First-principles data

MnCu4Au5 [P4/mmm] by r2SCAN → atomic volume 14.9 Å³/atom
BaSr4Pd2 [Ima2] by r2SCAN → atomic volume 41.3 Å³/atom
IrTaO4 [I41md] by r2SCAN → atomic volume 11.4 Å³/atom
Ca2Pt3ZnGe4 [P-4m2] by r2SCAN → atomic volume 18.8 Å³/atom
Li5Sc6Cu6BeGa4Al [P1] by r2SCAN → atomic volume 15.0 Å³/atom
RbTlCeF6 [P42nm] by r2SCAN → atomic volume 23.1 Å³/atom
Ba3CaTe4 [Cmmm], +1% biaxial strain in the (001) plane by PBEsol → atomic volume 39.7 Å³/atom
Ni2ZrGe [P63/mmc] by r2SCAN → atomic volume 14.2 Å³/atom
Lu3ScSb4 [Pm-3m], -3% uniaxial strain along [111] by rMS-RPBEl → atomic volume 27.0 Å³/atom
BaSiBi2 [P-1] by r2SCAN → atomic volume 35.4 Å³/atom
Cu2TiSe3 [C2/m] by HSE06 → atomic volume 19.7 Å³/atom
Ba6Sr7 [R-3m] by r2SCAN → atomic volume 65.0 Å³/atom